We ran DFT (r2SCAN) on tetragonal AlPdRh (space group I4mm, no. 107) and found that its resistivity–mean free path product along the worst axis is 10.1 ×10⁻¹⁶ Ω m².